First-principles data

According to DFT-HSE06, C2H3Cl3 (P21/c) has a computed lowest direct bandgap of 6.66 eV and a computed band gap including spin-orbit coupling of 6.59 eV.